Simulation summary

| compound | symmetry | method | result |
|---|---|---|---|
| orthorhombic CaAuP | Amm2 | r²SCAN+SOC | unit cell volume 125.3 Å³; number of atoms in the cell 6 |
| gray arsenic | - | PBE+D3 | unit cell volume (hexagonal axes) 125.6 Å³; number of atoms in the cell 6 |
| monoclinic Cs2BaZn2Se3S | Cm | r2SCAN meta-GGA | unit cell volume (Z = 2) 593.1 Å³ |
| trigonal ordered ZrS1.5Se0.5 | P3m1 | DFT-LDA | unit cell volume 130.5 Å³; number of atoms in the cell 6; volume per atom 21.75 Å³ |